Computed values

- KLaTe2 [R-3m]: GGA-PBEsol m_e* 0.53 m_0
- NaSnN [P63mc]: r²SCAN m_e* 0.22 m_0
- rock-salt barium monosulfide, -2% equibiaxial strain in (001): PBE+D3(BJ) (remark: doubtful) m_e* 0.42 m_0
- rock-salt SrTe [Fm-3m]: WC m_e* 0.33 m_0
- LiSi6S [R-3m]: r²SCAN+rVV10, without spin-orbit coupling m_e* 0.36 m_0
- HgMg2S3 [P3m1]: GLLB-SC m_e* 0.22 m_0
- Li4SrSe2Br2 [P4/mmm], -1.5% uniaxial strain along [110]: GGA-PBE m_e* 0.67 m_0
- AgNO3·H2O [C2]: r²SCAN+rVV10 m_e* 0.99 m_0
- Ga4Al2As3P3 [P1]: PBEsol+D3 m_e* 0.19 m_0
- Cs3RbH4 [Pm-3m]: PBE+D4 m_e* 0.48 m_0
- rutile-type silicon(IV) oxide, pressure: 4 GPa: GGA-PBEsol m_e* 0.45 m_0; vs experiment: SiO2 (amorphous): electron mass 0.5 m_e (film, tunnelling effective mass, thermally grown thin oxide, Fowler-Nordheim tunnelling)
- zirconium oxide sulfide (ZrOS) [P213]: mBJ m_e* 1.06 m_0